Task: estimate the SevenNet-l3i5 (machine-learned potential) result for Li3Ta2NbO9 [Cmmm].
Answer: min. optical phonon freq. at Γ (imag. as negative) -214.3 cm-1

Task: estimate the r2SCAN result for WReSi [Pnma].
Answer: V/N 14.4 Å³ per atom

Task: estimate the r2SCAN-L result for WIrCoCu [F-43m].
Answer: net magnetization 0.28 μB per atom

Q: What does r2SCAN give for BaLa2ZnO5 [I4/mcm] (at 300 K)?
A: The upper cut-off frequency enclosing 50% of the integrated spectral thermal conductivity κ(ω) for 100 nm grains is 67 cm-1 and the upper cut-off frequency enclosing 90% of the integrated spectral thermal conductivity κ(ω) for 100 nm grains is 256 cm-1.

Q: What does r2SCAN give for aluminium selenide [Cc]?
A: The αe is 0.694, the stabilisation energy of the electron polaron is 24 meV, the conduction-band polaron mass is 0.27 m_e, the Fröhlich polaron coupling constant for holes is 1.66, the hole-polaron binding energy Eb is 60 meV and the hole polaron effective mass is 2.0 m_e.

Task: estimate the LDA result for MgSc3O [Pm-3m].
Answer: electronic density of states near the Fermi level (within about 0.2 eV) 0.607 states/eV per atom

Q: What does PBEsol give for Zr5S4 [I4/m]?
A: The calculated band gap is 0.00 eV.

Q: What does r2SCAN give for Ni2PtSe4 [Fd-3m]?
A: The ⟨V_Bader⟩(Ni) is 10.7 Å^3, the ⟨V_Bader⟩(Pt) is 23.9 Å^3 and the ⟨V_Bader⟩(Se) is 21.3 Å^3.

Q: What does r2SCAN give for CrRhPt [C2/m]?
A: The elastic tensor component C44 is 89.1 GPa, the elastic tensor component C55 is 145 GPa, the elastic tensor component C66 is 144 GPa, the elastic tensor component C15 is -18.2 GPa, the elastic tensor component C25 is 15.8 GPa and the elastic tensor component C35 is -1.9 GPa.

Q: What does r2SCAN give for BaZnSi [P6_3/mmc]?
A: The one-dimensional rms displacement of Ba atoms at 298 K is 0.104 angstrom, the one-dimensional rms displacement of Zn atoms at 298 K is 0.098 angstrom and the one-dimensional rms displacement of Si atoms at 298 K is 0.098 angstrom.

Task: estimate the HSE06+SOC result for positive charge carriers (holes) in Sr3Sc2TeO9 [P-3m1].
Answer: thermoelectric power at 600 K and a carrier density of 1e+18 cm⁻³ 733 μV/K, thermoelectric power at 600 K and a carrier density of 1e+19 cm⁻³ 536 μV/K, thermoelectric power at 600 K and a carrier density of 1e+20 cm⁻³ 343 μV/K and thermoelectric power at 600 K and a carrier density of 1e+21 cm⁻³ 176 μV/K

Task: estimate the rev-vdW-DF2 result for TlSrBr3 [Cmcm].
Answer: formation energy -1.66 eV per atom